Simulation summary

Within DFT-r2SCAN, Al4 Cu3 Ni1 (No. 123) is found to have a unit cell volume (8 atoms) of 100.6 Å³.
Within DFT-HSE06, In2 Se2 Te6 Zn5 (No. 8) is found to have a volume of the conventional unit cell of 896.6 Å³ and a number of formula units Z of 2.
Within DFT-r2SCAN, sodium silicide (NaSi) (No. 218) is found to have a volume of the unit cell (64 atoms) of 1504 Å³.
Within DFT-r2SCAN, Ti2Nb5 (R-3m) is found to have a volume of the unit cell (hexagonal axes, Z = 3) of 372.1 Å³ and a volume per atom of 17.72 Å³.
Within HISS, TaVSi2Sb2 (P4mm) is found to have a unit cell volume of 100.6 Å³ and a number of formula units Z of 1.
Within DFT-PBEsol, zirconium titanate (ZrTiO$_4$) (No. 12) is found to have a unit-cell volume (24 atoms) of 318.2 Å³ and a volume per atom of 13.26 Å³.
Within DFT (LDA), Cu2 Rh1 (No. 139) is found to have a cell volume V (Z = 2) of 70.76 Å³.
Within SCAN, Al3 Cu2 (No. 164) is found to have a unit cell volume of 71.39 Å³ and a number of formula units Z of 1.